compound & symmetry & system & theory & result \\
\hline
FrZnI3 & Cmc21 & - & r2SCAN+rVV10 & energy above hull 0.0 meV/atom; density 5.24 g/cm³; formation energy with spin-orbit coupling -1.121 eV/atom \\
Y3PtPd2Sn3 & P31m & neutral Pt on the Pd site (PtPd), 27-atom cell, from the pure elements & MACE-MPA-0 (machine-learned potential) & formation energy -0.53 eV \\
P63mc CdS(10-10) on F-43m AlSb(110) & - & - & r2SCAN+rVV10 & work of separation 0.535 J/m²; shortest distance across 2.34 Å; interface dipole 0.354 eV \\
CaNiO2 & Cmcm & - & DFT (PBEsol) & volume 11.9 Å³/atom \\
CaIn3 & Pm-3m & - & PET-MAD-S 1.6 (machine-learned potential) & lowest optical phonon at the zone centre (negative if imaginary) 69.89 cm⁻¹ \\
MgZnSnSe4 & I-4 & at 600 K & r2SCAN+rVV10 & cubic forces at classical thermal displacements percent of harmonic 28; four phonon percent of heat carrying phonons scattering 15; tunnelling percent of conductivity 4 \\
GeSi2As3 & C2/m & O dopant on an As site (OAs), site 4i at 0.33 0 0.33 & r2SCAN+rVV10 with HSE06 band edges & transition level above valence band (+1/-1) 0.23 eV; transition level below conduction band (+1/-1) 1.02 eV \\
Y6NbSe12 & R-3 & - & r2SCAN meta-GGA & volume 26.8 Å³/atom \\